Computed values

Compound; Space group; Method; Remark; Total magnetic moment per formula unit [μB]
NaMn2SbTe; I4mm; r2SCAN meta-GGA; -; 0.00
ZrCo8Zn3; P3m1; r2SCAN meta-GGA; -; 12.49
half-Heusler HfPtGe; -; DFT (PBE); -; 0.00
Na3LiW2O8; P1; r2SCAN meta-GGA; -; 0.00
CrMo7S14; R3; r²SCAN+rVV10; -; 0.00
SrLa3Ga2; Pmc2_1; r2SCAN meta-GGA; -; 0.98
Ba2OsGaO6; Fm-3m; DFT (PBEsol); not the ground state; 2.94
LaMg4Ge2; P4_2/mnm; r2SCAN meta-GGA; -; 0.00